KAgRbIrH6 (space group F-43m) / r2SCAN meta-GGA / mean electron mass 0.74 m_e
Ba1 O5 Ru1 (space group #167) / r2SCAN meta-GGA / mean electron mass 6.00 m_e
LiSr3MoO6 (space group C2/c) / r2SCAN+U / mean electron mass 1.70 m_e
SrAuScSe3 (space group Cmcm) / r2SCAN meta-GGA / mean electron mass 1.10 m_e
KY2NbO6 (space group R3) / GGA-PBEsol / mean electron mass 3.65 m_e
In1 Na2 O4 Tl1 (space group #10) / r2SCAN meta-GGA / mean electron mass 0.29 m_e
Cl8 K1 Tl2 W1 (space group #10) / r2SCAN+U+rVV10 / mean electron mass 2.60 m_e
Br6 Fr2 Na1 Sc1 (space group #225) / r2SCAN+rVV10 / mean electron mass 3.60 m_e